Computed values

Ru (0001) on MoO3 (100) (molybdite structure) was studied in r2SCAN+rVV10 with HSE06 band edges, where its electron barrier equals 0.404 eV.
the Ca0.7Al0.3O0.84N0.21–GaN interface was studied in r2SCAN with hybrid band edges (remark: a learned potential made the glass; this method failed a lab check: barrier for electrons), where its electron barrier equals 1.209 eV.
Within r2SCAN+rVV10 with HSE06 band edges, a hexagonal Re (10-10)/monoclinic SrNb2O6 (101) Schottky contact (remark: this method failed a lab check: a barrier's change between two metals on one substrate) is found to have an electron barrier of 0.271 eV and a hole barrier of 4.24 eV.
Within r2SCAN+rVV10 with HSE06 band edges, P6/mmm TaB2(10-11) on F-43m InAs(110) (remark: this method failed a lab check: a barrier's change between two metals on one substrate) is found to have an electron barrier of -0.59 eV and a hole barrier of 0.88 eV.
the Sc2O3–SiGe interface was studied in r2SCAN with hybrid band edges (remark: a learned potential made the glass; this method failed its lab check), where its electron barrier equals 1.944 eV and its hole barrier equals 2.953 eV.
Within r2SCAN+rVV10 with HSE06 band edges, a cubic LaPt2 (110)/cubic MgTe2 (110) Schottky contact (remark: this method failed a lab check: a barrier's change between two metals on one substrate) is found to have an electron barrier of 0.66 eV and a hole barrier of 1.08 eV.
the YIn3/ZnO (10-10) interface was studied in r2SCAN with HSE06 band edges (remark: this method failed its lab check), where its electron barrier equals -0.60 eV and its hole barrier equals 3.10 eV.
a cubic DyH2 (111)/cubic Ge (111) Schottky contact was studied in r2SCAN+rVV10 with HSE06 band edges (remark: this method failed a lab check: a barrier's change between two metals on one substrate; 4f levels left out), where its electron barrier equals 0.73 eV and its hole barrier equals -0.06 eV.
Within r2SCAN+rVV10 with HSE06 band edges, a cubic V3Sn (110)/trigonal Ba3MgNb2O9 (11-20) Schottky contact (remark: this method failed a lab check: a barrier's change between two metals on one substrate) is found to have an electron barrier of 0.21 eV and a hole barrier of 4.04 eV.
Within r2SCAN with HSE06 band edges, PdGe on 3C-SiC(110) (remark: this method failed its lab check) is found to have an electron barrier of 0.76 eV and a hole barrier of 1.46 eV.
a cubic Al (111)/orthorhombic PdF4 (100) Schottky contact was studied in r2SCAN+rVV10 with HSE06 band edges (remark: this method failed a lab check: a barrier's change between two metals on one substrate), where its electron barrier equals 1.25 eV and its hole barrier equals 1.71 eV.
Within r2SCAN+rVV10 with HSE06 band edges, Bi (0001)/1L SnSe2 (remark: this method failed a lab check: a barrier's change between two contacts, against spectra) is found to have an electron barrier of 0.104 eV and a hole barrier of 1.331 eV.
Within r2SCAN+rVV10 with HSE06 band edges, a tetragonal Ta2Ni (101)/cubic BN (110) Schottky contact (remark: this method failed a lab check: a barrier's change between two metals on one substrate) is found to have an electron barrier of 2.99 eV and a hole barrier of 2.80 eV.
monolayer ZrS3 on In(001) was studied in r2SCAN+rVV10 with HSE06 band edges (remark: this method failed a lab check: a barrier's change between two contacts, against spectra), where its electron barrier equals 0.0677 eV and its hole barrier equals 1.96 eV.
Within r2SCAN+rVV10 with HSE06 band edges, a cubic TiC (100)/hexagonal Ba4Ta2O9 (0001) Schottky contact (remark: this method failed a lab check: a barrier's change between two metals on one substrate) is found to have an electron barrier of 4.76 eV and a hole barrier of 0.84 eV.
Within r2SCAN with HSE06 band edges, the Ti5Ge3/c-BN (110) interface (remark: this method failed its lab check) is found to have an electron barrier of 3.21 eV and a hole barrier of 2.57 eV.
Within r2SCAN+rVV10 with HSE06 band edges, a cubic TmAu (110)/orthorhombic SiS2 (110) Schottky contact, coincidence cell 2 (remark: this method failed a lab check: a barrier's change between two metals on one substrate; 4f levels left out) is found to have an electron barrier of 0.488 eV and a hole barrier of 3.39 eV.
the TiSi2/α-Ga2O3 (0001) interface was studied in r2SCAN with HSE06 band edges (remark: this method failed its lab check), where its electron barrier equals -0.02 eV and its hole barrier equals 4.64 eV.
Within r2SCAN with HSE06 band edges, the K/AlGaAs2 (110) interface (remark: this method failed a lab check: a barrier's change between two contacts on one III–V crystal; this method failed a lab check: a barrier's change between two nitrides or other such compounds on Si or Ge) is found to have an electron barrier of 0.780 eV and a hole barrier of 0.959 eV.
Within r2SCAN+rVV10 with HSE06 band edges, a hexagonal Ti2AlN (0001)/tetragonal NiSi3P4 (102) Schottky contact (remark: this method failed a lab check: a barrier's change between two metals on one substrate) is found to have an electron barrier of 0.38 eV and a hole barrier of 0.53 eV.
Within hybrid DFT (HSE06), the Pd(001)/GaAs(001) contact (remark: an idealized interface; the same calculation in r2SCAN failed its lab check on Si and Ge) is found to have an electron barrier of 0.79 eV and a hole barrier of 0.56 eV.
a cubic MgPd (110)/monoclinic GdTaO4 (010) Schottky contact was studied in r2SCAN+rVV10 with HSE06 band edges (remark: this method failed a lab check: a barrier's change between two metals on one substrate; 4f levels left out), where its electron barrier equals 0.75 eV and its hole barrier equals 4.85 eV.
the Hf0.7Ti0.3O2–Ge interface was studied in r2SCAN with hybrid band edges (remark: a learned potential made the glass; this method failed its lab check), where its electron barrier equals 1.881 eV and its hole barrier equals 2.792 eV.
Within r2SCAN with HSE06 band edges, the Co2B/4H-SiC (0001) interface (remark: this method failed its lab check) is found to have an electron barrier of 1.33 eV and a hole barrier of 1.80 eV.
Within r2SCAN+rVV10 with HSE06 band edges, Au (001) on MgWO4 (−111) (wolframite structure) is found to have an electron barrier of 0.93 eV.
the TiIr/Cd2SeTe (110) interface was studied in r2SCAN with HSE06 band edges (remark: this method failed its lab check), where its electron barrier equals -0.28 eV and its hole barrier equals 1.37 eV.
Within r2SCAN with HSE06 band edges, the Zr3Si2/H-terminated diamond (100) interface (remark: this method failed its lab check) is found to have an electron barrier of 4.49 eV and a hole barrier of 0.81 eV.
a cubic NdSb (100)/cubic Si (111) Schottky contact was studied in r2SCAN+rVV10 with HSE06 band edges (remark: this method failed a lab check: a barrier's change between two metals on one substrate; 4f levels left out), where its electron barrier equals 0.27 eV and its hole barrier equals 0.85 eV.
the ScSi/Si (111) interface, with Ga segregated at the interface was studied in r2SCAN with HSE06 band edges (remark: this method failed its lab check), where its electron barrier equals 0.60 eV and its hole barrier equals 0.52 eV.
Pm-3m TiIr3(110) on P42/mnm SnO2(100), fit 2 was studied in r2SCAN+rVV10 with HSE06 band edges (remark: this method failed a lab check: a barrier's change between two metals on one substrate), where its electron barrier equals -0.314 eV and its hole barrier equals 3.17 eV.
Within r2SCAN with HSE06 band edges, the Y5Si3/Si (111) interface, with Cl segregated at the interface (remark: this method failed its lab check) is found to have an electron barrier of 0.28 eV and a hole barrier of 0.84 eV.
Within r2SCAN+rVV10 with HSE06 band edges, a hexagonal Cr2AlC (0001)/rhombohedral InF3 (0001) Schottky contact (remark: this method failed a lab check: a barrier's change between two metals on one substrate) is found to have an electron barrier of 0.521 eV and a hole barrier of 5.92 eV.